Calculated properties

In<sub>8</sub>WSSe<sub>6</sub> in No. 156 / r²SCAN+rVV10 / unit-cell volume (16 atoms) 447.5 Å³
ScIn(BO<sub>3</sub>)<sub>2</sub> in No. 148 / HSE06 / conventional cell volume (hexagonal axes, Z = 3) 307.2 Å³